First-principles data

CaCuPuSe₃ (Cmcm, #63) was studied in r2SCAN, where its average Bader volume of Ca equals 14.7 Å³, its average Bader volume of Cu equals 14.5 Å³, its average Bader volume of Pu equals 20.8 Å³ and its average Bader volume of Se equals 31.7 Å³.

Ag₂Br₇Rb₃ (I4/mmm, #139) was studied in r2SCAN+rVV10, where its average Bader volume of Rb equals 29.3 Å³, its average Bader volume of Ag equals 16.7 Å³ and its average Bader volume of Br equals 36.9 Å³.

Within r2SCAN+rVV10, Br₄CsNbS (C2, #5) is found to have an average Bader volume of Cs of 36.7 Å³, an average Bader volume of Nb of 12.9 Å³, an average Bader volume of S of 31.1 Å³ and an average Bader volume of Br of 36.2 Å³.

Within r2SCAN+rVV10, MgMnSe₂ (R3m, #160) is found to have an average Bader volume of Mg of 6.7 Å³, an average Bader volume of Mn of 15.4 Å³ and an average Bader volume of Se of 39.7 Å³.

AlNb₂Sb₃ (P4̄m2, #115) was studied in r2SCAN, where its average Bader volume of Nb equals 16.8 Å³, its average Bader volume of Al equals 11.0 Å³ and its average Bader volume of Sb equals 26.1 Å³.

Within r2SCAN, NiZn3 (Pm-3m) is found to have an average Bader volume of Ni of 13.0 Å³ and an average Bader volume of Zn of 12.4 Å³.

Ti5Ir6Ga (Immm) was studied in r2SCAN, where its average Bader volume of Ti equals 8.9 Å³, its average Bader volume of Ir equals 20.2 Å³ and its average Bader volume of Ga equals 10.6 Å³.

InPdScZn (F4̄3m, #216) was studied in r2SCAN, where its average Bader volume of Sc equals 11.2 Å³, its average Bader volume of Pd equals 22.1 Å³, its average Bader volume of Zn equals 17.1 Å³ and its average Bader volume of In equals 19.7 Å³.

Al₉Pt₂Y₃ (Immm, #71) was studied in r2SCAN, where its average Bader volume of Y equals 16.0 Å³, its average Bader volume of Pt equals 36.8 Å³ and its average Bader volume of Al equals 15.5 Å³.

BFeH₅NO₉P₂ (P2₁/c, #14) was studied in r2SCAN+U, where its average Bader volume of N equals 15.4 Å³, its average Bader volume of H equals 2.8 Å³, its average Bader volume of Fe equals 7.4 Å³, its average Bader volume of B equals 1.1 Å³, its average Bader volume of P equals 2.7 Å³ and its average Bader volume of O equals 15.3 Å³.

Within r2SCAN, CuIrMg₂ (P4/mmm, #123) is found to have an average Bader volume of Mg of 5.2 Å³, an average Bader volume of Ir of 29.3 Å³ and an average Bader volume of Cu of 19.5 Å³.

PaHICl (R3m) was studied in r2SCAN+rVV10, where its average Bader volume of Pa equals 20.7 Å³, its average Bader volume of H equals 6.9 Å³, its average Bader volume of I equals 39.0 Å³ and its average Bader volume of Cl equals 29.4 Å³.

Within r2SCAN+rVV10, LiNpSe₄Zr (Imma, #74) is found to have an average Bader volume of Li of 4.2 Å³, an average Bader volume of Np of 21.5 Å³, an average Bader volume of Zr of 13.7 Å³ and an average Bader volume of Se of 37.0 Å³.

Within r2SCAN+rVV10, CdHg₂S₃ (Cc, #9) is found to have an average Bader volume of Hg of 25.1 Å³, an average Bader volume of Cd of 20.5 Å³ and an average Bader volume of S of 27.2 Å³.

Within r2SCAN, Ni₄Sn₂Y (I4/mcm, #140) is found to have an average Bader volume of Y of 16.2 Å³, an average Bader volume of Ni of 13.9 Å³ and an average Bader volume of Sn of 20.1 Å³.

Within r2SCAN, C₂Sn₂TaTi₃ (P3m1, #156) is found to have an average Bader volume of Ti of 9.8 Å³, an average Bader volume of Ta of 14.1 Å³, an average Bader volume of Sn of 25.0 Å³ and an average Bader volume of C of 13.2 Å³.

Within r2SCAN, α-PbO2-type O₂Ti is found to have an average Bader volume of Ti of 6.9 Å³ and an average Bader volume of O of 11.9 Å³.

Within r2SCAN+U, Ba₂Fe₂O₆Sr (I4/mmm, #139) is found to have an average Bader volume of Ba of 22.8 Å³, an average Bader volume of Sr of 15.7 Å³, an average Bader volume of Fe of 9.2 Å³ and an average Bader volume of O of 14.1 Å³.

Within r2SCAN+U, Ce2BrCl5 (Pm) is found to have an average Bader volume of Ce of 19.2 Å³, an average Bader volume of Br of 32.9 Å³ and an average Bader volume of Cl of 27.6 Å³.

perovskite-type BRh₃Sc was studied in r2SCAN, where its average Bader volume of Sc equals 10.2 Å³, its average Bader volume of Rh equals 17.4 Å³ and its average Bader volume of B equals 6.0 Å³.

CaMoN2 (P63/mmc) was studied in r2SCAN, where its average Bader volume of Ca equals 10.6 Å³, its average Bader volume of Mo equals 11.4 Å³ and its average Bader volume of N equals 11.5 Å³.

Within r2SCAN, Al₄Ca₂IrPt₃ (P4̄m2, #115) is found to have an average Bader volume of Ca of 13.3 Å³, an average Bader volume of Ir of 28.1 Å³, an average Bader volume of Pt of 33.8 Å³ and an average Bader volume of Al of 7.0 Å³.

Cu₂P₃Zr₂ (C2/m, #12) was studied in r2SCAN, where its average Bader volume of Zr equals 13.5 Å³, its average Bader volume of Cu equals 12.0 Å³ and its average Bader volume of P equals 20.1 Å³.

BaGe₂MgZn (I4̄m2, #119) was studied in r2SCAN, where its average Bader volume of Ba equals 26.7 Å³, its average Bader volume of Mg equals 7.1 Å³, its average Bader volume of Zn equals 19.1 Å³ and its average Bader volume of Ge equals 31.2 Å³.